{"compound": "KLiCeBr₅", "space_group": "C2/c, No. 15", "method": "HSE06", "theoretical least direct gap [eV]": 4.81}
{"compound": "NdO(NO₃)", "space_group": "Pcca, No. 54", "method": "HSE06", "remark": "4f levels left out", "theoretical least direct gap [eV]": 4.50}